Computed values

Q: What does PBE+U give for CaNiC2O6 (R-3)?
A: The volume of the conventional unit cell (hexagonal axes, Z = 3) is 325.8 Å³.